First-principles data

Task: estimate the r2SCAN meta-GGA result for Au₃TaTe₄ (gold tantalum telluride) (space group #215) (remark: doubtful: two programs disagree under PBEsol).
Answer: mean linear thermal expansivity at 300 K 11.68 ppm/°C